DFT results

We ran PBEsol on Lu<sub>7</sub>ScHf<sub>6</sub>N<sub>14</sub> in No. 148 and found that its unit cell volume (hexagonal axes, Z = 3) is 1011 Å³. We ran PBEsol on BaLaS<sub>2</sub>Cl in No. 129 and found that its unit cell volume is 280.1 Å³ and its number of atoms in the cell is 10. We ran r2SCAN on ScAsS in No. 129 and found that its unit cell volume (6 atoms) is 119.3 Å³. We ran PET-OMat-S (machine-learned potential) on magnetite (Fe<sub>3</sub>O<sub>4</sub>) and found that its unit cell volume (Z = 8) is 629.2 Å³ and its volume per atom is 11.24 Å³. We ran r2SCAN on Mo<sub>2</sub>CoNiPt<sub>3</sub> in No. 11 and found that its unit cell volume is 197.5 Å³ and its number of formula units Z is 2. We ran rev-vdW-DF2 on α-SnO in P4/nmm and found that its unit cell volume (4 atoms) is 71.67 Å³. We ran PBEsol on VCrAlB<sub>2</sub> in No. 63 and found that its unit cell volume is 192.8 Å³ and its number of formula units Z is 4. We ran PET-OMAD-S (machine-learned potential) on WN in No. 194 and found that its unit cell volume (8 atoms) is 80.28 Å³. When Na<sub>2</sub>TaNbO<sub>6</sub> in No. 146 is calculated with r2SCAN, the unit cell volume (hexagonal axes) is 356.7 Å³ and the number of atoms in the cell is 30. When MnTiMoCo in No. 99 is calculated with PET-OMat-S (machine-learned potential), the unit cell volume (4 atoms) is 54.03 Å³. When RbCu2NiCl8 in P-3 is calculated with r2SCAN+U+rVV10, the unit cell volume is 273.6 Å³, the number of formula units Z is 1 and the volume per atom is 22.80 Å³. We ran r2SCAN+rVV10 on BiSbBr<sub>2</sub>F<sub>4</sub> in No. 1 and found that its unit cell volume (Z = 1) is 152.8 Å³.